Computed values

Formula, Space group, Case, Method, Result
AgMnSe2, R3m, start: PBEsol, G0W0@PBEsol, "G0W0/PBEsol hot-electron lifetime at 2 eV 2.1 fs; PBEsol+G₀W₀ inelastic mean free path (IMFP) of 2 eV electrons 0.6 nm; τ_h at 2 eV (G₀W₀, PBEsol starting point) 4.0 fs; hole IMFP at 2 eV from PBEsol-based G0W0 1.1 nm; PBEsol+G₀W₀ inelastic mean free path (IMFP) of 5 eV electrons 1.2 nm; ratio of majority-spin to minority-spin electron inelastic mean free paths at 2 eV (G0W0 on PBEsol) 20.6"
Ba2Pd, Pnma, start: PBEsol, G0W0@PBEsol, "G0W0/PBEsol hot-electron lifetime at 2 eV 2.5 fs; PBEsol+G₀W₀ inelastic mean free path (IMFP) of 2 eV electrons 0.5 nm; τ_h at 2 eV (G₀W₀, PBEsol starting point) 8.1 fs; hole IMFP at 2 eV from PBEsol-based G0W0 0.6 nm; PBEsol+G₀W₀ inelastic mean free path (IMFP) of 5 eV electrons 0.2 nm"